C40 NbSi2 in P6222, +1.5% biaxial strain in the (10-10) plane
functional: r²SCAN
near-Fermi-level density of states (DOS, window half-width ≈ 0.2 eV): 0.370 states/eV per atom
strain energy Es: 9.175 meV/atom
avg. in-plane stress (+ = tension): 6.678 GPa

Ca3VN3 in Cmcm, electrons
functional: r2SCAN+SOC
remark: The undoped crystal's own electrons and holes change the coefficient by 10 μV/K or more up to 10¹⁹ per cm³ at 900 K, and the second set's often at heavier doping and lower temperature too. Those values hang on the gap, and on giving electrons and holes the same relaxation time. r2SCAN usually makes a gap too narrow. HSE06 gives these bands a gap of 1.89 eV
S (300 K, doping 1e+18 cm⁻³): -559 μV/K
S (300 K, doping 1e+19 cm⁻³): -362 μV/K
S (300 K, doping 1e+20 cm⁻³): -178 μV/K
S (300 K, doping 1e+21 cm⁻³): -76 μV/K

orthorhombic Cs2CuCl3F in Immm, #71
functional: HSE06
computed smallest direct gap: 3.01 eV

hexagonal YAuS2 in P6_3/mmc, #194
functional: r2SCAN+rVV10
energy above the ground-state hull: 79 meV/atom
cohesive energy (E_coh): 5.04 eV atom⁻¹
mass per unit volume: 5.53 g/cm³
formation enthalpy with spin-orbit coupling: -1.447 eV atom⁻¹

rhombohedral ordered BaSe0.75S0.25 in R-3m, #166, hole carriers
functional: r2SCAN+SOC
peak thermoelectric power factor per relaxation time at 300 K for a thermopower magnitude of 100 μV/K or more: 8.7 ×10¹⁰ W/(m K² s)

orthorhombic YMnAlO5 (101) in Pbam, #55, terminated by a half layer of O, with a half layer of Al, a half layer of Al, YO4, a half layer of O and 2 Mn beneath
functional: r2SCAN+U
magnetic moment within the atomic spheres of the uppermost Mn atoms: 2.48 μ_B

tetragonal Sc2CuAu3 in P4mm, #99
functional: r²SCAN
volume: 17.5 Å^3/atom

cubic K4NaZn3F12 in Im-3m, #229
functional: r²SCAN
EFG asymmetry parameter η at the Zn site: 0.00
modulus of the zinc nuclear quadrupole coupling e²Qq/h: 7.20 MHz
max. NQR freq. (Zn): 2.16 MHz

monoclinic NbWSeS3 in Pm, #6
functional: r2SCAN+rVV10
N_4d(EF) of Nb in states/(eV·Nb atom): 0.92
N_5d(EF) of W in states/(eV·W atom): 0.74
N_4p(EF) of Se in states/(eV·Se atom): 0.12
N_3p(EF) of S in states/(eV·S atom): 0.13

MgPt2Zn3Si2 in P3m1
functional: r²SCAN
avg. Im ε_inter for λ from 800 to 2500 nm: 17

CsCl-type LiAg
functional: r²SCAN
ħΩ_p: 7.7 eV
rms electron speed at EF: 1.14 ×10⁶ m/s
total density of states at EF (spin up + spin down): 0.27 per eV per atom
λe-ph: 0.41
transport electron-phonon coupling constant: 0.41
λtr-weighted median phonon energy: 8.0 meV

ZrxHf1−xO2 (x = 0.9) on SiGe
functional: r2SCAN with hybrid band edges
remark: a learned potential made the glass; this method failed its lab check
conduction-edge offset (barrier for electrons): 1.624 eV
valence-edge offset (barrier for holes): 3.071 eV

NbIr in Pmma
functional: r²SCAN
N_4d(EF) of Nb in states/(eV·Nb atom): 0.93
N_5d(EF) of Ir in states/(eV·Ir atom): 0.42

tetragonal Hf4CuZn3 in P4/mmm, #123
functional: r²SCAN
plasma frequency ωp: 2.30 eV
vF,rms: 2.46 ×10⁵ m/s
ρ0 × λ: 27.8 ×10⁻¹⁶ Ω m²
smallest intraband plasma frequency: 1.59 eV
maximum plasma energy ħω_p: 2.58 eV
product of bulk resistivity and mean free path (ρ0λ) along the optimal axis: 21.7 ×10⁻¹⁶ Ω m²

orthorhombic BaTeS3 in Pnma, #62
functional: r2SCAN+rVV10 and r2SCAN
mean energy of the longitudinal polar phonons: 21 meV

Zr2TiNb in Fm-3m
functional: r²SCAN
L*: 72
a*: 4
yellowness (b*): 1
chroma in the CIE L*a*b* colour space: 4